Calculated properties

Within DFT (LDA), a (110) film of Sc-Zr-Zn compound Sc2ZrZn (thickness ≈ 9 Å, indices referred to the ordered cell, Al substituted for the outermost Sc) is found to have a work function Φ of 3.92 eV.